HSE06 run on tin dioxide in Ibam finished: volume of the conventional unit cell (Z = 12) = 613.7 Å³, volume per atom = 17.05 Å³
GGA-PBEsol run on Ti₃Ni₄ in I4/mmm finished: unit cell volume = 177.4 Å³, number of atoms in the cell = 14
r²SCAN run on PbSnS₃ in P4/mbm finished: unit cell volume (Z = 2) = 238.4 Å³
r²SCAN run on Zr2Zn2Al in Cmmm finished: volume of the conventional unit cell (10 atoms) = 178.1 Å³
PET-OMat-S (machine-learned potential) run on B20 NiSi in P213 finished: volume of the unit cell = 91.42 Å³, number of formula units Z = 4
SCAN run on GeTiO₄ in Cmmm finished: unit-cell volume = 119.3 Å³, number of formula units Z = 2
r²SCAN run on La₂Cu₂Ge₃ in Cmcm finished: unit cell volume = 573.2 Å³, number of formula units Z = 4
LDA run on antimony trisulfide in Pnma finished: cell volume V (Z = 4) = 459.6 Å³